First-principles data

O$_{12}$Pb$_{4}$Ti$_{3}$Zr (I4mm, tetragonal), one titanium and one zirconium atom with their lattice sites swapped, charge: 0 by DFT (r2SCAN) -> close anti-site pair energy -0.12 eV
MgCo6P4 (P-6m2), Co and Mg on each other's sites, charge: 0 by DFT (r2SCAN) -> close anti-site pair energy 2.59 eV
LaNi$_{5}$Sn (P6$_{3}$/mmc, hexagonal), one nickel and one tin atom with their lattice sites swapped, charge: 0 by DFT (r2SCAN) -> close anti-site pair energy 1.22 eV
VMoO5 (P4/n), Mo and V on each other's sites, charge: 0 by r²SCAN+U+rVV10 -> close anti-site pair energy 0.24 eV
Al$_{2}$Ge$_{2}$O$_{7}$ (C2/c, monoclinic), one aluminum and one germanium atom with their lattice sites swapped, charge: 0 by DFT (r2SCAN) -> close anti-site pair energy 0.80 eV
O$_{5}$TaV (P2$_{1}$/c, monoclinic), one tantalum and one vanadium atom with their lattice sites swapped, charge: 0 by DFT (r2SCAN) -> close anti-site pair energy 1.61 eV
orthorhombic La$_{2}$O$_{5}$Ti, one lanthanum and one titanium atom with their lattice sites swapped, charge: 0 by DFT (r2SCAN) -> close anti-site pair energy 3.15 eV
BaMg$_{2}$P$_{2}$ (P$\bar{3}$m1, trigonal), one barium and one magnesium atom with their lattice sites swapped, charge: 0 by r²SCAN+rVV10 -> close anti-site pair energy 3.34 eV
orthorhombic perovskite O$_{3}$RuSr, one ruthenium and one strontium atom with their lattice sites swapped, charge: 0 by DFT (r2SCAN) -> close anti-site pair energy 4.89 eV
CoGaY (Pnma, orthorhombic), one cobalt and one gallium atom with their lattice sites swapped, charge: 0 by DFT (r2SCAN) -> close anti-site pair energy 0.53 eV
skutterudite As$_{3}$Ir, one arsenic and one iridium atom with their lattice sites swapped, charge: 0 by DFT (r2SCAN) -> close anti-site pair energy 5.48 eV
Au$_{2}$Nb$_{3}$ (I4/mmm, tetragonal), one gold and one niobium atom with their lattice sites swapped, charge: 0 by DFT (r2SCAN) -> close anti-site pair energy 1.36 eV
HfO$_{4}$Ti (P1, triclinic), one hafnium and one titanium atom with their lattice sites swapped, charge: 0 by DFT (r2SCAN) -> close anti-site pair energy -0.12 eV
Hf$_{3}$O$_{8}$Zr (P$\bar{1}$, triclinic), one hafnium and one zirconium atom with their lattice sites swapped, charge: 0 by DFT (r2SCAN) -> close anti-site pair energy 0.00 eV
Ba$_{2}$CoO$_{6}$W (Fm$\bar{3}$m, cubic), one cobalt and one tungsten atom with their lattice sites swapped, charge: 0 by r²SCAN+U -> close anti-site pair energy 3.44 eV
MnP-type IrSi, one iridium and one silicon atom with their lattice sites swapped, charge: 0 by DFT (r2SCAN) -> close anti-site pair energy 3.43 eV